| formula | symmetry | theory | result |
|---|---|---|---|
| KFeInH6 | P312 | DFT-r2SCAN | electric field gradient Vzz at In 25.8 ×10²¹ V/m²; EFG asymmetry parameter η at the In site 0.00; In quadrupolar coupling magnitude 481 MHz; In NQR frequency ν_NQR (highest line) 80.2 MHz; electric field gradient Vzz at H 1.06 ×10²¹ V/m²; EFG asymmetry parameter η at the H site 0.39 |
| Ba2 F8 La1 Na1 | I4̄m2, No. 119 | DFT-r2SCAN | electric field gradient Vzz at Na -0.146 ×10²¹ V/m²; EFG asymmetry parameter η at the Na site 0.00; Na quadrupolar coupling magnitude 0.366 MHz; Na NQR frequency ν_NQR (highest line) 0.183 MHz; electric field gradient Vzz at La -1.15 ×10²¹ V/m²; EFG asymmetry parameter η at the La site 0.00 |
| Ge2TeS2 | Cc | r2SCAN+rVV10 | electric field gradient Vzz at Te -68.8 ×10²¹ V/m²; EFG asymmetry parameter η at the Te site 0.47 |
| Fr2 Rh3 Se4 | Fmmm, No. 69 | r2SCAN+rVV10 | electric field gradient Vzz at Fr -10.9 ×10²¹ V/m²; EFG asymmetry parameter η at the Fr site 0.35; electric field gradient Vzz at Se -8.18 ×10²¹ V/m²; EFG asymmetry parameter η at the Se site 0.05 |
| Al4 Ir1 Ni2 Ru1 | R3̄m, No. 166 | DFT-r2SCAN | electric field gradient Vzz at Ni 0.00 ×10²¹ V/m²; electric field gradient Vzz at Ru -1.46 ×10²¹ V/m²; EFG asymmetry parameter η at the Ru site 0.00; Ru quadrupolar coupling magnitude 16.3 MHz; Ru NQR frequency ν_NQR (highest line) 4.88 MHz |
| La2Pd4CuZn3 | P-4m2 | DFT-r2SCAN | electric field gradient Vzz at La 1.34 ×10²¹ V/m²; EFG asymmetry parameter η at the La site 0.13; La quadrupolar coupling magnitude 6.67 MHz; La NQR frequency ν_NQR (highest line) 1.43 MHz; electric field gradient Vzz at Cu 0.38 ×10²¹ V/m²; EFG asymmetry parameter η at the Cu site 0.00 |
| Ba7 Na3 Rh2 | Cmmm, No. 65 | DFT-r2SCAN | electric field gradient Vzz at Rh 3.65 ×10²¹ V/m²; EFG asymmetry parameter η at the Rh site 0.12 |
| Ba1 Ca2 F8 Zn1 | P1̄, No. 2 | DFT-r2SCAN | electric field gradient Vzz at Ba -15.6 ×10²¹ V/m²; EFG asymmetry parameter η at the Ba site 0.48; Ba quadrupolar coupling magnitude 89.2 MHz; Ba NQR frequency ν_NQR (highest line) 46.3 MHz; electric field gradient Vzz at Ca 2.30 ×10²¹ V/m²; EFG asymmetry parameter η at the Ca site 0.12 |
| Ag3 Ba2 In5 | P4̄m2, No. 115 | DFT-r2SCAN | electric field gradient Vzz at Ba -3.61 ×10²¹ V/m²; EFG asymmetry parameter η at the Ba site 0.29; Ba quadrupolar coupling magnitude 20.6 MHz; Ba NQR frequency ν_NQR (highest line) 10.4 MHz |
| Au1 Ce1 K1 Se3 | Cmcm, No. 63 | r2SCAN+rVV10 | electric field gradient Vzz at K -0.28 ×10²¹ V/m²; EFG asymmetry parameter η at the K site 0.05; K quadrupolar coupling magnitude 0.411 MHz; K NQR frequency ν_NQR (highest line) 0.206 MHz |
| Ti10VSb5 | I422 | DFT-r2SCAN | electric field gradient Vzz at V 1.97 ×10²¹ V/m²; EFG asymmetry parameter η at the V site 0.01; V quadrupolar coupling magnitude 2.48 MHz; V NQR frequency ν_NQR (highest line) 0.531 MHz |
| Bi1 Pt4 Sb3 Sr2 | P4̄m2, No. 115 | DFT-r2SCAN | electric field gradient Vzz at Sr 1.01 ×10²¹ V/m²; EFG asymmetry parameter η at the Sr site 0.24; Sr quadrupolar coupling magnitude 7.48 MHz; Sr NQR frequency ν_NQR (highest line) 1.24 MHz; electric field gradient Vzz at Bi -41.1 ×10²¹ V/m²; EFG asymmetry parameter η at the Bi site 0.00 |
| Mn2Co2GeSi | Pmc21 | DFT-r2SCAN | electric field gradient Vzz at Ge 6.48 ×10²¹ V/m²; EFG asymmetry parameter η at the Ge site 0.37; Ge quadrupolar coupling magnitude 30.7 MHz; Ge NQR frequency ν_NQR (highest line) 5.06 MHz; electric field gradient Vzz at Si 2.45 ×10²¹ V/m²; EFG asymmetry parameter η at the Si site 0.03 |
| As2 Mg1 Rb2 Yb1 | P4̄m2, No. 115 | r2SCAN+rVV10 | electric field gradient Vzz at Rb 0.76 ×10²¹ V/m²; EFG asymmetry parameter η at the Rb site 0.24; Rb quadrupolar coupling magnitude 2.46 MHz; Rb NQR frequency ν_NQR (highest line) 1.24 MHz; electric field gradient Vzz at Mg 1.02 ×10²¹ V/m²; EFG asymmetry parameter η at the Mg site 0.00 |
| ordered Hf₀.₅Zr₀.₅Au₃ | Pmm2, No. 25 | DFT-r2SCAN | electric field gradient Vzz at Zr 1.07 ×10²¹ V/m²; EFG asymmetry parameter η at the Zr site 0.07 |
| Ag1 Al1 Mg14 | P4/mmm, No. 123 | DFT-r2SCAN | electric field gradient Vzz at Ag 1.97 ×10²¹ V/m²; EFG asymmetry parameter η at the Ag site 0.00; electric field gradient Vzz at Al 0.50 ×10²¹ V/m²; EFG asymmetry parameter η at the Al site 0.00; Al quadrupolar coupling magnitude 1.77 MHz; Al NQR frequency ν_NQR (highest line) 0.530 MHz |
| C6H18O8P2Zn | C2/c | r2SCAN+rVV10 | electric field gradient Vzz at Zn -1.66 ×10²¹ V/m²; EFG asymmetry parameter η at the Zn site 0.18; Zn quadrupolar coupling magnitude 4.89 MHz; Zn NQR frequency ν_NQR (highest line) 1.46 MHz; electric field gradient Vzz at P -4.07 ×10²¹ V/m²; EFG asymmetry parameter η at the P site 0.80 |
| Ca2 La1 Zn2 | Cmcm, No. 63 | DFT-r2SCAN | electric field gradient Vzz at La -4.14 ×10²¹ V/m²; EFG asymmetry parameter η at the La site 0.09; La quadrupolar coupling magnitude 20.6 MHz; La NQR frequency ν_NQR (highest line) 4.42 MHz |
| ordered HgTe₀.₇₅S₀.₂₅ | P4̄m2, No. 115 | r2SCAN+rVV10 | electric field gradient Vzz at S -4.85 ×10²¹ V/m²; EFG asymmetry parameter η at the S site 0.00; S quadrupolar coupling magnitude 8.14 MHz; S NQR frequency ν_NQR (highest line) 4.07 MHz |
| La3 N1 S3 | Pnma, No. 62 | DFT-r2SCAN | electric field gradient Vzz at N 0.57 ×10²¹ V/m²; EFG asymmetry parameter η at the N site 0.19; N quadrupolar coupling magnitude 0.283 MHz; N NQR frequency ν_NQR (highest line) 0.226 MHz |
| Pt6 V1 Zn1 | P4/mmm, No. 123 | DFT-r2SCAN | electric field gradient Vzz at V -2.33 ×10²¹ V/m²; EFG asymmetry parameter η at the V site 0.00; V quadrupolar coupling magnitude 2.93 MHz; V NQR frequency ν_NQR (highest line) 0.629 MHz; electric field gradient Vzz at Zn 0.90 ×10²¹ V/m²; EFG asymmetry parameter η at the Zn site 0.00 |
| Sc4RuCu2In | R-3m | DFT-r2SCAN | electric field gradient Vzz at Ru 4.48 ×10²¹ V/m²; EFG asymmetry parameter η at the Ru site 0.00; Ru quadrupolar coupling magnitude 49.8 MHz; Ru NQR frequency ν_NQR (highest line) 14.9 MHz; electric field gradient Vzz at Cu -0.66 ×10²¹ V/m²; EFG asymmetry parameter η at the Cu site 0.00 |
| Ni1 Pt2 W1 | Pmmm, No. 47 | DFT-r2SCAN | electric field gradient Vzz at W 8.54 ×10²¹ V/m²; electric field gradient Vzz at Ni 4.65 ×10²¹ V/m²; EFG asymmetry parameter η at the Ni site 0.44; Ni quadrupolar coupling magnitude 18.2 MHz; Ni NQR frequency ν_NQR (highest line) 9.39 MHz |
| Mn1 O6 Sc2 Ti1 | P2₁/c, No. 14 | r2SCAN+U | electric field gradient Vzz at Mn 7.33 ×10²¹ V/m²; EFG asymmetry parameter η at the Mn site 0.63; Mn quadrupolar coupling magnitude 58.5 MHz; Mn NQR frequency ν_NQR (highest line) 16.5 MHz; electric field gradient Vzz at Sc 5.10 ×10²¹ V/m²; EFG asymmetry parameter η at the Sc site 0.94 |